Calculated properties

Formula  Space group  Functional  Unit cell volume (Z = 1) [Å³]  Volume per atom [Å³]
BiAuPd5  P4/mmm  GGA-PBEsol  120.6  17.23